Calculated properties

DFT (r2SCAN) run on orthorhombic WCoRuIr [No. 47] finished: field gradient Vzz (Ru) = 4.17 ×10²¹ V/m², quadrupole coupling size (Ru) = 46.3 MHz, highest NQR line (Ru) = 13.9 MHz
r²SCAN+rVV10 run on AcOAt [P4/nmm] finished: field gradient Vzz (At) = -2.65 ×10²¹ V/m², field gradient's asymmetry (At) = 0.00
DFT (r2SCAN) run on orthorhombic Mo2NiB2 finished: field gradient Vzz (Mo) = 1.33 ×10²¹ V/m², field gradient's asymmetry (Mo) = 0.57, quadrupole coupling size (Mo) = 0.707 MHz, highest NQR line (Mo) = 0.201 MHz, field gradient Vzz (Ni) = 2.89 ×10²¹ V/m², field gradient's asymmetry (Ni) = 0.63
r²SCAN+rVV10 run on monoclinic TlBaPSe4 [No. 11] finished: field gradient Vzz (P) = 1.13 ×10²¹ V/m², field gradient's asymmetry (P) = 0.49